When P63/mmc MoTe2(0001) on Fm-3m PbS(100) is calculated with r2SCAN+rVV10 with HSE06 band edges, the valence offset (film less substrate) is -0.57 eV.
When P4/nmm SnO(001) on Cmcm InPO4(011) is calculated with r2SCAN+rVV10 with HSE06 band edges, the valence offset (film less substrate) is 3.83 eV and the conduction offset (film less substrate) is -0.452 eV.
When the tetragonal WO3(001)/tetragonal SrWO4(001) interface is calculated with r2SCAN+rVV10 with HSE06 band edges, the valence offset (film less substrate) is 0.275 eV and the conduction offset (film less substrate) is -4.01 eV.
We ran r2SCAN+rVV10 with HSE06 band edges on the cubic GaN(110)/orthorhombic YF3(010) interface and found that its valence offset (film less substrate) is 4.59 eV and its conduction offset (film less substrate) is -2.72 eV.
We ran r2SCAN+rVV10 with HSE06 band edges on I-42m Cu2HgSiTe4(110) on Fddd Ag2SeO4(011) and found that its valence offset (film less substrate) is 1.40 eV and its conduction offset (film less substrate) is 0.06 eV.
We ran r2SCAN+rVV10 with HSE06 band edges on P42/mnm GeO2(100) on Pnma BiF3(100) and found that its valence offset (film less substrate) is 0.517 eV.
We ran r2SCAN+rVV10 with HSE06 band edges on the rhombohedral MgAl2Se4(0001)/hexagonal MoTe2(0001) interface and found that its valence offset (film less substrate) is -0.446 eV and its conduction offset (film less substrate) is 0.304 eV.
We ran r2SCAN+rVV10 on P-4m2 AlInAs2(100) [zincblende (110)] on F-43m InP(110) (remark: not checked against measurements) and found that its valence offset (film less substrate) is 0.22 eV and its conduction offset (film less substrate) is 0.30 eV.
We ran r2SCAN+rVV10 with HSE06 band edges on Fm-3m PbSe(100) on C2/c Li3TaO4(001) and found that its valence offset (film less substrate) is 3.00 eV and its conduction offset (film less substrate) is -2.85 eV.
When the tetragonal InGaP2(112) [zincblende (110)]/tetragonal CdZnTe2(100) [zincblende (110)] interface is calculated with r2SCAN+rVV10 with HSE06 band edges, the valence offset (film less substrate) is -0.13 eV and the conduction offset (film less substrate) is 0.12 eV.
When the orthorhombic BaSiN2(010)/orthorhombic CaTiO3(001) interface is calculated with r2SCAN+rVV10 with HSE06 band edges, the valence offset (film less substrate) is 3.31 eV and the conduction offset (film less substrate) is 3.52 eV.
When Fm-3m GeTe(110) on Fd-3m Lu2Ti2O7(110) is calculated with r2SCAN+rVV10 with HSE06 band edges, the valence offset (film less substrate) is 3.72 eV and the conduction offset (film less substrate) is -0.27 eV.
When the tetragonal SnO2(110)/cubic SrTiO3(110) interface is calculated with r2SCAN+rVV10 with HSE06 band edges, the valence offset (film less substrate) is -0.97 eV and the conduction offset (film less substrate) is -1.45 eV. Experiment gives the interface of SnO2 with SrTiO3 a valence band offset of 0.85 eV (SrTiO3's edge is the higher).
When the monoclinic V2O5(001)/rhombohedral Ca2PI(0001) interface is calculated with r2SCAN+rVV10 with HSE06 band edges, the valence offset (film less substrate) is -1.86 eV and the conduction offset (film less substrate) is -1.35 eV.
When the tetragonal Bi2O2Te(112)/tetragonal ZrO2(001) interface is calculated with r2SCAN+rVV10 with HSE06 band edges, the valence offset (film less substrate) is 3.77 eV.
When Cmce Bi2TeO6(010) on Immm Rb2PtS2(001) is calculated with r2SCAN+rVV10 with HSE06 band edges, the valence offset (film less substrate) is -2.47 eV and the conduction offset (film less substrate) is -1.91 eV.